Formula	Space group	Method	Result
ordered Ta5Te0.5Se1.5	P4mm	r²SCAN+rVV10	states at the Fermi level per eV per atom of its element (Ta 5d) 0.72; states at the Fermi level per eV per atom of its element (Te 5s) 0.015; states at the Fermi level per eV per atom of its element (Te 5p) 0.21; states at the Fermi level per eV per atom of its element (Se 4p) 0.15
Ni2IrPt	R-3m	r²SCAN	states at the Fermi level per eV per atom of its element (Ni 3d) 0.73; states at the Fermi level per eV per atom of its element (Ir 5d) 0.74; states at the Fermi level per eV per atom of its element (Pt 5d) 0.56